First-principles data

CsHgF6 [C2/m] was studied in r2SCAN, where its ΔHf equals -1.43 eV/atom. Within r2SCAN, Cu6SnWS8 [F-43m] is found to have a 11 component of the elastic stiffness tensor in Voigt notation of 86.4 GPa, a 12 component of the elastic stiffness tensor in Voigt notation of 52.1 GPa and a 44 component of the elastic stiffness tensor in Voigt notation of 32.7 GPa. Within r2SCAN+U+rVV10, K2Ni(CO3)2·4H2O [P2_1/c] (at 300 K) is found to have a v_median of heat-carrying phonons of 2.0 km s⁻¹. Within HSE06 with spin–orbit coupling, AsTeSe [C2/m] is found to have a thermopower S at 600 K (undoped, direction of third-highest electrical conductivity) of -104 μV/K and a thermopower S at 900 K (undoped, direction of third-highest electrical conductivity) of -187 μV/K. hexagonal GST was studied in r2SCAN+rVV10, where its ΔHf equals -0.09 eV/atom. Experimentally, it has a formation enthalpy of -96.16 kJ/mol (layered tetradymite-like, 298 K, silver-saturated, extrapolated from 455-505 K, EMF of galvanic cells). Within optB88-vdW, HfSn2S6 [R-3] (at 2 GPa) is found to have a lowest zone-center optical phonon frequency (negative if imaginary) of 17.30 cm⁻¹. CdGaSbTe [R3m] was studied in r2SCAN, where its Frohlich parameter (hole) equals 0.18 and its Fröhlich α for electrons equals 0.059. Within LDA, L12 TaRh3 [Pm-3m] (-2.4% uniaxial strain along [001]) is found to have a lowest zone-center optical phonon frequency (negative if imaginary) of 132.3 cm⁻¹. Within r2SCAN, Zr4In2CP [P-3m1] is found to have a cell volume per atom of 19.9 A^3/atom. BaAg3Sn2 [C2/m] was studied in r2SCAN, where its ⟨ε2^inter⟩ (800–2500 nm) equals 24. Within r2SCAN+rVV10, C2/m HgCdO2(11-1) on P-1 Ca2V2O7(101), lattice match 3 is found to have a work of separation of 0.715 J m-2, a shortest interatomic distance across the interface of 2.19 Å and an interface dipole (ID) of -0.389 eV. TaNb2Se6H3 [Cm] was studied in rVV10 (remark: doubtful), where its average electron effective mass equals 0.62 m_0. RaPbO3 [I4/mcm] was studied in HSE06 with spin-orbit coupling, where its HSE06 band gap including spin–orbit coupling equals 0.00 eV and its signed inversion gap at the HSE06 level (positive if normal, negative if inverted) equals 0.07 eV. Within r2SCAN, HfH2 on AlGaN2(0001) is found to have a specific interface energy γi of 1.06 J m-2. NaHgPbSb [F-43m] was studied in MACE-MPA-0 (machine-learned potential), where its polycrystalline shear modulus in the Voigt-Reuss-Hill approximation equals 7.00 GPa, its E_Hill equals 19.45 GPa, its elastic tensor component C11 equals 35.20 GPa, its elastic tensor component C12 equals 26.07 GPa, its elastic tensor component C44 equals 9.33 GPa and its ν (Hill average) equals 0.389. Within PBEsol, W5Mn3 [P4/mmm] is found to have a cell volume per atom of 13.9 A^3/atom.